Crystal & Space group & Case & Theory & Result \\
\hline
Hf2 N2 Ti1 & C2/m, No. 12 & - & r2SCAN & G 133 GPa; Young's modulus of elasticity 331 GPa; Poisson coefficient 0.25; D_calc 11 g/cc; bulk modulus 218 GPa; universal anisotropy index A^U 0.13 \\
post-aragonite strontium carbonate & Pmmn, No. 59 & electron carriers & r2SCAN with spin–orbit coupling & Seebeck coefficient (1e+18 cm⁻³ doping, 300 K) -783 μV K⁻¹; Seebeck coefficient (1e+19 cm⁻³ doping, 300 K) -585 μV K⁻¹; Seebeck coefficient (1e+20 cm⁻³ doping, 300 K) -388 μV K⁻¹; Seebeck coefficient (1e+21 cm⁻³ doping, 300 K) -197 μV K⁻¹ \\
tetragonal AlInP2(001) [zincblende (100)]/tetragonal SrS2(112) heterointerface & - & - & r2SCAN+rVV10 with HSE06 band edges & ΔEv (AlInP2 relative to SrS2) -0.10 eV; ΔEc (AlInP2 relative to SrS2) -0.29 eV \\
Ga1 N5 Sr6 & P63/mcm, No. 193 & - & HSE06 & calculated smallest valence-to-conduction band separation at the same k-point 1.16 eV; calculated band gap including spin-orbit coupling 1.16 eV \\